* CuRu5V4 (P4/mmm): r2SCAN elastic constant (C11) 395 GPa, elastic constant (C12) 205 GPa, elastic constant (C13) 173 GPa, elastic constant (C33) 387 GPa, elastic constant (C44) 106 GPa, elastic constant (C66) 133 GPa